Calculated properties

compound; symmetry; theory; result
Sc4RhIr2; R-3m; PBEsol + spin-orbit coupling; "ωp (E ∥ a) 3.2 eV; ħω_p,c 3.7 eV"
TaGe2; P6222; r2SCAN; "plasma frequency 3.9 eV; rms Fermi velocity 0.47 ×10⁶ m/s; ω_log 16 meV; Allen–Dynes root-mean-square phonon frequency ω2 18 meV; electron-phonon coupling constant λ times mean square phonon energy 200 meV²; λ-weighted median phonon energy 15 meV"